When Y2AuGe [Amm2] is calculated with derived from r2SCAN, and from the RPA on the lowest face (on RPBE's orbitals, with r2SCAN's relaxation), the shear modulus × atomic spacing / surface energy (RPA) is 12.8.